First-principles data

HoAsSe (Pnma); r2SCAN meta-GGA; shear modulus of elasticity 55.0 GPa; Young's modulus E 135 GPa; Poisson's ratio 0.23; ρ 8.03 g/cm^3; bulk modulus −V(∂P/∂V) 82.3 GPa; universal elastic anisotropy index 0.37
Sr6Bi3P (P2_1/c); r²SCAN+rVV10; shear modulus of elasticity 13.6 GPa; Young's modulus E 35.5 GPa; Poisson's ratio 0.30; ρ 4.93 g/cm^3; bulk modulus −V(∂P/∂V) 29.2 GPa; universal elastic anisotropy index 0.41